DFT results

r2SCAN with the gap of HSE06, with independent particles gives CoRuBe$_{8}$AlSi (space group R3m) an extinction coefficient κ of the film at a wavelength of 365 nm of 2.19 and a n (film, λ = 365 nm) of 3.90.
r2SCAN meta-GGA predicts that LaCo$_{2}$Cu (space group R3m) has an avg. Bader charge (La) of 1.43 e, an avg. Bader charge (Co) of -0.43 e and an avg. Bader charge (Cu) of -0.56 e.
r2SCAN+rVV10 gives Se$_{0.59}$Ge$_{0.33}$Te$_{0.08}$ glass (remark: a learned potential made the glass; this method failed its lab check; its conductivities tend to be low) a 100 K thermal conductivity by the Allen-Feldman (AF) method of 0.129 W m-1 K-1, a 150 K thermal conductivity by the Allen-Feldman (AF) method of 0.138 W m-1 K-1, a 200 K thermal conductivity by the Allen-Feldman (AF) method of 0.142 W m-1 K-1, a 250 K thermal conductivity by the Allen-Feldman (AF) method of 0.144 W m-1 K-1, a 400 K thermal conductivity by the Allen-Feldman (AF) method of 0.147 W m-1 K-1 and a 500 K thermal conductivity by the Allen-Feldman (AF) method of 0.147 W m-1 K-1.
r2SCAN+rVV10 with HSE06 band edges predicts that F-43m GaSb(110) on P-4m2 AlInAs2(100) [zincblende (110)] (remark: not checked against measurements) has a hole barrier from the film into the substrate of 0.90 eV and an electron barrier from the substrate into the film of 0.12 eV.
GGA-PBEsol gives ScHf3N4 (space group Cmmm) (on the lattice of ScTi3N4) a bulk resistivity at room temperature of 7 μΩ-cm.
r2SCAN meta-GGA predicts that Sc$_{2}$TaZn$_{6}$ (space group P6/mmm) has a calculated E$_{g}$ of 0.0 eV.
HSE06 hybrid DFT predicts that CsEuW$_{2}$O$_{8}$ (space group C2/c) has a calculated lowest direct bandgap of 2.98 eV.
r2SCAN meta-GGA predicts that K$_{2}$ScSbTe$_{3}$S (space group Pm) (-2.4% uniaxial strain along [001]) has an ε(0) of 21.
r2SCAN meta-GGA predicts that ordered EuNi$_{2}$Ge$_{0.5}$Si$_{1.5}$ (space group P4mm) has an avg. Bader charge (Eu) of 1.38 e, an avg. Bader charge (Ni) of -0.46 e, an avg. Bader charge (Ge) of -0.45 e and an avg. Bader charge (Si) of -0.15 e.
r2SCAN meta-GGA gives Ti$_{4}$C$_{2}$SbAs (space group P-6m2) a main component V$_{zz}$ of the EFG tensor at C of 0.13 ×10²¹ V/m², a η of the EFG at C of 0.00, a main component V$_{zz}$ of the EFG tensor at Sb of -28.1 ×10²¹ V/m², a η of the EFG at Sb of 0.00, an absolute value of the nuclear quadrupole coupling constant of antimony of 368 MHz and a highest NQR transition frequency for Sb of 111 MHz.
GGA-PBEsol predicts that Al$_{2}$HfO$_{5}$ (space group C2/c) has a wavenumber of the lowest-lying optical phonon at the Brillouin zone centre (negative if imaginary) of 97.82 cm^-1, an orientationally averaged electronic relative permittivity ε$_{r}$,∞ of 3.897 and a long-wavelength index of refraction (isotropic average) of 1.974.
r2SCAN shifted to the HSE06 gap + spin-orbit coupling gives Ba$_{2}$SrI$_{6}$ (space group P-62m) a n(E ⊥ c) at 589 nm of 2.16 and a refractive index along the c axis at 589 nm of 2.12.
DFT-LDA gives the (11-20) WTi$_{2}$SiC$_{4}$ surface (space group P3m1) (8.1 Å film) a work function of 4.0 eV.
r2SCAN meta-GGA gives AgInTeS$_{4}$ (space group Imma) a single-crystal elastic constant C11 of 95.5 GPa, a single-crystal elastic constant C12 of 40.2 GPa, a single-crystal elastic constant C13 of 55.0 GPa, a single-crystal elastic constant C22 of 99.3 GPa, a single-crystal elastic constant C23 of 56.4 GPa and a single-crystal elastic constant C33 of 83.3 GPa.
r2SCAN meta-GGA predicts that CeNi$_{4}$Zn (space group P-6m2) has an incompressibility of 143 GPa.
r2SCAN+rVV10 gives MnIn$_{15}$Sb$_{8}$P$_{8}$ (space group C2) a crystallographic density D$_{x}$ of 5.30 g cm⁻³, an energy relative to competing phases of 57 meV/atom, a cohesive energy of the solid of 3.17 eV/atom and a D(E$_{F}$) of 0.12 per eV per atom.
r2SCAN+rVV10 predicts that LiTa$_{3}$O$_{8}$(110) on Cs$_{2}$PbCl$_{6}$(110) has a separation work of 0.28 J/m², a shortest film–substrate distance of 2.44 Å and an interface dipole potential step ΔV of 0.90 eV.
r2SCAN meta-GGA predicts that CaFe$_{4}$Sn$_{6}$ (space group I-42m) has a density of states at the Fermi energy including spin-orbit interaction of 0.52 per eV per atom.
PET-OMat-S (machine-learned potential) predicts that TiNiAs (space group P6$_{3}$/mmc) has a polycrystalline shear modulus in the Voigt-Reuss-Hill approximation of 51.90 GPa, a polycrystalline Young's modulus (Hill) of 139.4 GPa, a single-crystal elastic constant C11 of 270.0 GPa, a single-crystal elastic constant C12 of 142.2 GPa, a single-crystal elastic constant C13 of 120.6 GPa and a single-crystal elastic constant C33 of 138.2 GPa.
HSE06 hybrid DFT predicts that DyCu(TeO3)2Cl (space group P21/c, #14) (remark: 4f levels left out) has a calculated lowest direct bandgap of 3.88 eV.
GW (G₀W₀@r2SCAN) gives Mg3S2Se (space group P63mc) (at 2 GPa) a calculated E$_{g}$ of 4.9 eV.
r2SCAN meta-GGA gives NbMo2 (space group P4/mmm) a ρ$_{ph}$(300 K) in the ab plane of 4.694 μΩ-cm, a c-axis resistivity due to electron-phonon scattering at 300 K of 5.489 μΩ-cm, an e-ph coupling constant of 0.273 and an electronic MFP λ$_{e}$ (T = 300 K) of 16.91 nm.
r2SCAN meta-GGA predicts that Sr$_{5}$Rh$_{2}$Bi (space group I4/mcm) has an avg. Bader charge (Sr) of 1.20 e, an avg. Bader charge (Rh) of -1.94 e and an avg. Bader charge (Bi) of -2.11 e.
r2SCAN+rVV10 gives Zr$_{0.57}$Ba$_{0.33}$Ti$_{0.1}$O$_{1.67}$ glass (remark: a learned potential made the glass; this method failed its lab check; its conductivities tend to be low) an Allen–Feldman thermal conductivity κ$_{AF}$ at 300 K of 0.670 W m-1 K-1 and a heat diffusivity at 300 K of 0.320 mm²/s.
r2SCAN+rVV10 predicts that Ba2SrLaZr2Ti2N8 (space group P4mm) has a crystallographic density D$_{x}$ of 5.74 g cm⁻³, a cohesive energy of the solid of 6.02 eV/atom and a D(E$_{F}$) of 0.282 per eV per atom.
r2SCAN meta-GGA predicts that CV$_{2}$ (space group P-3m1) (+2.4% uniaxial strain along [0001], other dimensions held) has an average nearest-neighbor distance ⟨d$_{NN}$⟩ of 2.026 Å, a minimum first-shell coordination distance d$_{min}$ of C of 2.026 Å and a distance from carbon to the furthest atom in its first coordination sphere of 2.026 Å.
r2SCAN+rVV10 gives Hf3Zr3O10Se2 (space group Pc) a ΔE$_{f}$ of -3.4 eV/atom.
r2SCAN meta-GGA gives BiRhS (space group P2$_{1}$3) a dE_g/dP of 10.5 meV/GPa, a calculated V(dE_g/dV) of -1.25 eV, a calculated dE_g^dir/d ln V of -0.59 eV and a bulk modulus B of 119 GPa.
r2SCAN+rVV10 with HSE06 band edges predicts that the Ba$_{2}$ZnAs$_{2}$(010)/Zr$_{3}$GeO$_{8}$(101) interface has a hole barrier from the film into the substrate of 3.64 eV and an electron barrier from the substrate into the film of -0.96 eV.
r2SCAN with HSE06 band edges predicts that P$_{\mathrm{Zn}}$ in chalcopyrite ZnGeP$_{2}$ (in the growth that favours it most) has a defect formation energy with E$_{F}$ halfway between the VBM and CBM of 2.17 eV.
r2SCAN+rVV10 predicts that 1T-VS$_{2}$ has a ρλ along the worst axis of 949 ×10⁻¹⁶ Ω m² and a degree of transport spin polarisation of 18 %.
r2SCAN + spin-orbit coupling predicts that n-type conduction in Pt$_{3}$Ge (space group I4/mcm) (remark: The undoped crystal's own electrons and holes change the coefficient by 10 μV/K or more up to 10²⁰ per cm³ at 300 K, up to 10²¹ at 600 K and up to 10²¹ at 900 K, and the second set's often at heavier doping and lower temperature too. Those values, of which some even have their sign reversed, hang on the overlap, and on giving electrons and holes the same relaxation time. HSE06 gives these bands no gap) has a Seebeck coefficient S at T = 300 K and doping concentration 1e+18 cm⁻³ of 39 uV/K, a Seebeck coefficient S at T = 300 K and doping concentration 1e+19 cm⁻³ of 37 uV/K, a Seebeck coefficient S at T = 300 K and doping concentration 1e+20 cm⁻³ of 26 uV/K and a Seebeck coefficient S at T = 300 K and doping concentration 1e+21 cm⁻³ of -30 uV/K.